Simulation summary

Compound  Symmetry  Case  Theory  Remark  Result
rock-salt sodium fluoride  Fm3̄m  free carriers (electrons)  r²SCAN + spin-orbit coupling  -  thermopower at 900 K for a doping level of 1e+18 cm⁻³ -564 μV K⁻¹; thermopower at 900 K for a doping level of 1e+19 cm⁻³ -367 μV K⁻¹; thermopower at 900 K for a doping level of 1e+20 cm⁻³ -180 μV K⁻¹
La₂RuAu  Amm2  -  r2SCAN  -  small-sphere absorption in water over the 400–700 nm range 16 μm²/μm³; small-sphere absorption in water over the 700–1350 nm range 4.9 μm²/μm³
W₂RuNi  P4/mmm  -  revTPSS  -  atomic volume 14 Å³/atom
Ag₂CuAsO₄  P1  C in an interstitial position  r²SCAN, against HSE06's band edges  -  donor transition level below the conduction band minimum 0.51 eV; energy separation between the deepest defect level and the nearest band edge 0.51 eV
LaMg₁₁In  C2/m  -  r2SCAN  -  density of electronic states at ε_F 0.37 per eV per atom
Mg₂Nb₂Ti  I4/mmm  -  MACE-MPA-0 (machine-learned potential)  without LO-TO splitting  highest Γ-point phonon frequency 214 1/cm
Sr₆N₂Po₃  I4/mmm  -  HSE06  -  calculated VBM–CBM gap 1.3 eV
Sm₄NBr₂Cl₃  C2/m  -  r²SCAN+rVV10  -  shortest Sm–N distance 2.40 Å; shortest Sm–Cl distance 2.77 Å; shortest Sm–Br distance 2.95 Å